* CaF2-type nickel disilicide: SevenNet-0 (machine-learned potential) conventional cell volume (Z = 4) 160.8 Å³